{"formula": "Al2CCoTa3", "sg": "Fd-3m", "xc": "r2SCAN, from the optical spectrum", "plasma frequency of the conduction electrons [eV]": 2.31}
{"formula": "Co5Ge3La", "sg": "Cmcm", "xc": "r2SCAN, from the optical spectrum", "plasma frequency of the conduction electrons [eV]": 1.50}
{"formula": "TiW4", "sg": "R-3m", "xc": "r2SCAN, from the optical spectrum", "plasma frequency of the conduction electrons [eV]": 5.30}
{"formula": "Ca3Mg2Ni13", "sg": "R-3m", "xc": "r2SCAN+rVV10, from the optical spectrum", "plasma frequency of the conduction electrons [eV]": 3.14}
{"formula": "BaPd", "sg": "Cmcm", "xc": "r2SCAN, from the optical spectrum", "plasma frequency of the conduction electrons [eV]": 1.68}
{"formula": "Ti4NbIn3", "sg": "I4/mmm", "case": "wavelength: 633, thickness: 10", "xc": "r2SCAN, from the optical spectrum", "plasma frequency of the conduction electrons [eV]": 1.98}
{"formula": "oP10-chromium tetraboride", "xc": "r2SCAN, from the optical spectrum", "plasma frequency of the conduction electrons [eV]": 2.20}
{"formula": "CoGa2Y", "sg": "Cmcm", "case": "wavelength: 633, thickness: 10", "xc": "r2SCAN, from the optical spectrum", "plasma frequency of the conduction electrons [eV]": 2.82}
{"formula": "CoTiZr", "sg": "Pnma", "xc": "r2SCAN, from the optical spectrum", "plasma frequency of the conduction electrons [eV]": 2.91}
{"formula": "BiCaMg", "sg": "P4/nmm", "xc": "r2SCAN+rVV10, from the optical spectrum", "plasma frequency of the conduction electrons [eV]": 3.34}
{"formula": "IrMg2Sn", "sg": "P6_3/mmc", "xc": "r2SCAN, from the optical spectrum", "plasma frequency of the conduction electrons [eV]": 4.88}